{"formula": "iron tetraboride", "sg": "Pnnm, No. 58", "xc": "PBEsol", "DOS within ~0.2 eV of E_F [states/eV per atom]": 0.370}
{"formula": "L12 AgCu3", "sg": "Pm-3m", "case": "on the lattice of PdCu3", "xc": "HSE06", "remark": "doubtful: the k-mesh, or the interpolation on it, may be too coarse", "DOS within ~0.2 eV of E_F [states/eV per atom]": 0.287, "average Fermi velocity [10⁵ m/s]": 10.64}
{"formula": "Sc2AgAl", "sg": "Cmcm", "xc": "r2SCAN", "DOS within ~0.2 eV of E_F [states/eV per atom]": 0.636}
{"formula": "MnPdNi2", "sg": "P4/mmm, No. 123", "xc": "r2SCAN-L", "DOS within ~0.2 eV of E_F [states/eV per atom]": 0.659, "average Fermi velocity [10⁵ m/s]": 3.842, "spin polarization near the Fermi level [%]": -33.89, "maximum site-projected spin moment [μ_B]": 3.709}
{"formula": "NiRh2Zn3", "sg": "P4/mmm, No. 123", "xc": "r2SCAN+SOC", "DOS within ~0.2 eV of E_F [states/eV per atom]": 0.438}
{"formula": "Mo2Cu3Ni", "sg": "P-6m2, No. 187", "case": "on the lattice of Mo2Ru3Ni", "xc": "r2SCAN", "DOS within ~0.2 eV of E_F [states/eV per atom]": 0.841}
{"formula": "YNi2Ga", "sg": "P63/mmc, No. 194", "xc": "LAK", "DOS within ~0.2 eV of E_F [states/eV per atom]": 0.560}
{"formula": "MgPdGa", "sg": "I4mm, No. 107", "xc": "LDA", "DOS within ~0.2 eV of E_F [states/eV per atom]": 0.280, "average Fermi velocity [10⁵ m/s]": 8.570}
{"formula": "Sc2GaAl3", "sg": "Pmm2, No. 25", "xc": "AM05", "DOS within ~0.2 eV of E_F [states/eV per atom]": 0.384}
{"formula": "ZrNb5C4", "sg": "P3m1, No. 156", "xc": "PBEsol", "DOS within ~0.2 eV of E_F [states/eV per atom]": 0.603}
{"formula": "UV2O6(11-20) surface", "sg": "P-31m, No. 162", "case": "7.4 Å film", "xc": "PBEsol", "remark": "doubtful", "DOS within ~0.2 eV of E_F [states/eV per atom]": 0.829, "spin polarization near the Fermi level [%]": 98.73}
{"formula": "RuRh3", "sg": "P63/mmc, No. 194", "xc": "rSCAN", "DOS within ~0.2 eV of E_F [states/eV per atom]": 1.381}
{"formula": "W2Mo", "sg": "Cmmm, No. 65", "xc": "HSE06", "DOS within ~0.2 eV of E_F [states/eV per atom]": 0.374}
{"formula": "Mg4IrAuIn2", "sg": "P-6m2, No. 187", "xc": "LDA", "DOS within ~0.2 eV of E_F [states/eV per atom]": 0.357}
{"formula": "ZrCoNiSi2", "sg": "I-4m2, No. 119", "xc": "LDA", "DOS within ~0.2 eV of E_F [states/eV per atom]": 0.806, "spin polarization near the Fermi level [%]": 1.91, "maximum site-projected spin moment [μ_B]": 0.244}
{"formula": "B3AlAsSb3", "sg": "R3m, No. 160", "case": "on the lattice of B3AlPSb3", "xc": "HSE06", "DOS within ~0.2 eV of E_F [states/eV per atom]": 0.120}
{"formula": "Ru4NiAu", "sg": "P4/mmm, No. 123", "xc": "WC", "DOS within ~0.2 eV of E_F [states/eV per atom]": 1.234, "spin polarization near the Fermi level [%]": -2.49, "maximum site-projected spin moment [μ_B]": 0.198}
{"formula": "titanium(I) fluoride", "sg": "R-3m, No. 166", "case": "at 6 GPa", "xc": "HSE06+D3(BJ)", "DOS within ~0.2 eV of E_F [states/eV per atom]": 0.212, "average Fermi velocity [10⁵ m/s]": 1.453}
{"formula": "VCu3", "sg": "P63/mmc, No. 194", "xc": "r2SCAN", "DOS within ~0.2 eV of E_F [states/eV per atom]": 0.903, "maximum site-projected spin moment [μ_B]": 2.220}
{"formula": "Hf3Zr5Zn2", "sg": "Amm2, No. 38", "xc": "rMS-RPBEl", "DOS within ~0.2 eV of E_F [states/eV per atom]": 1.059}
{"formula": "Zr2Ir", "sg": "I4/mcm, No. 140", "case": "+4.5% shear strain between [100] and [001]", "xc": "HSE06", "DOS within ~0.2 eV of E_F [states/eV per atom]": 0.704, "strain energy [meV atom⁻¹]": 6.269, "shearing stress [GPa]": 2.205}
{"formula": "W5Mo3(1 1 0) surface", "sg": "P4/mmm, No. 123", "case": "8.9 Å film", "xc": "r2SCAN", "remark": "doubtful", "DOS within ~0.2 eV of E_F [states/eV per atom]": 0.765}
{"formula": "Na5CuN2", "sg": "I4/mmm, No. 139", "case": "-0.5% uniaxial strain along [001]", "xc": "LDA", "DOS within ~0.2 eV of E_F [states/eV per atom]": 0.386, "strain energy [meV atom⁻¹]": 0.272, "tension-positive uniaxial stress [GPa]": -0.643}
{"formula": "Mn2Fe2PtNi3", "sg": "I4mm", "xc": "PBEsol", "DOS within ~0.2 eV of E_F [states/eV per atom]": 1.133, "spin polarization near the Fermi level [%]": 29.67, "arithmetic mean of the Voigt and Reuss shear moduli [GPa]": 112.8, "aggregate Young's modulus Y (VRH) [GPa]": 286.2, "stiffness matrix element C11 [GPa]": 276.2, "stiffness matrix element C12 [GPa]": 156.9}
{"formula": "LaCu4In", "sg": "Cmmm, No. 65", "xc": "r2SCAN", "DOS within ~0.2 eV of E_F [states/eV per atom]": 0.498}
{"formula": "Sn2Ge3C", "sg": "P3m1, No. 156", "xc": "r2SCAN", "DOS within ~0.2 eV of E_F [states/eV per atom]": 0.099}
{"formula": "Ta2TiSi2C5", "sg": "P3m1, No. 156", "case": "-4.5% biaxial strain in the (11-20) plane, other dimensions held", "xc": "r2SCAN", "DOS within ~0.2 eV of E_F [states/eV per atom]": 0.263, "strain energy [meV atom⁻¹]": 84.48, "mean in-plane stress σ_∥ (positive = tensile) [GPa]": -26.30}
{"formula": "WIrO4", "sg": "Cmmm", "case": "+1% biaxial strain in the (100) plane", "xc": "PBEsol", "DOS within ~0.2 eV of E_F [states/eV per atom]": 0.284, "strain energy [meV atom⁻¹]": 3.916, "mean in-plane stress σ_∥ (positive = tensile) [GPa]": 5.922}
{"formula": "SrLaIr4Ge4", "sg": "Cmmm, No. 65", "xc": "r2SCAN", "DOS within ~0.2 eV of E_F [states/eV per atom]": 0.328, "arithmetic mean of the Voigt and Reuss shear moduli [GPa]": 79.68, "aggregate Young's modulus Y (VRH) [GPa]": 197.0, "Poisson's ratio (Voigt–Reuss–Hill average)": 0.236, "v_L (polycrystal) [km/s]": 4.509, "isotropic aggregate V_S [km/s]": 2.650}
{"formula": "Cu2Ni", "sg": "P-3m1, No. 164", "xc": "vdW-DF2", "DOS within ~0.2 eV of E_F [states/eV per atom]": 0.657, "average Fermi velocity [10⁵ m/s]": 4.483}
{"formula": "ZrCoNiZn", "sg": "F-43m, No. 216", "case": "+1% uniaxial strain along [111]", "xc": "LDA", "DOS within ~0.2 eV of E_F [states/eV per atom]": 0.811, "average Fermi velocity [10⁵ m/s]": 3.184, "strain energy [meV atom⁻¹]": 0.715, "tension-positive uniaxial stress [GPa]": 1.810}
{"formula": "Zr2ScCo3", "sg": "Immm, No. 71", "xc": "r2SCAN", "DOS within ~0.2 eV of E_F [states/eV per atom]": 0.737}